Simulation summary

compound & symmetry & system & method & remark & result \\
\hline
Rb$_2$U$_2$SnSe$_6$ & C2/m, No. 12 & - & r2SCAN+rVV10 & - & ⟨q$_{Bader}$⟩(Rb) 0.81 e; ⟨q$_{Bader}$⟩(U) 1.95 e; ⟨q$_{Bader}$⟩(Sn) 0.96 e; ⟨q$_{Bader}$⟩(Se) -1.08 e \\
Cu$_2$Al$_2$TeSe$_3$ & C2, No. 5 & fluorine atom occupying a tellurium lattice site & HSE06 & - & (+1/-1) charge transition level above the VBM 1.52 eV; (+1/-1) charge transition level below the CBM 0.57 eV \\
ScPSe$_3$S & P$\bar{1}$, No. 2 & selenium vacancy, crystallographic site 2i, (x, y, z) = (0.12, 0.54, 0.79) & r2SCAN+rVV10 with HSE06 band edges & further charges may be stable & (+2/+1) charge transition level above the VBM 0.16 eV; (+2/+1) charge transition level below the CBM 1.84 eV; (+1/0) charge transition level above the VBM 0.55 eV; (+1/0) charge transition level below the CBM 1.45 eV \\
Ca2Pt7GaSi3 & I-4m2 & - & r2SCAN & - & elastic constant C$_{11}$ 221 GPa; elastic constant C$_{12}$ 119 GPa; elastic constant C$_{13}$ 125 GPa; elastic constant C$_{33}$ 220 GPa; elastic constant C$_{44}$ 53.1 GPa; elastic constant C$_{66}$ 70.7 GPa \\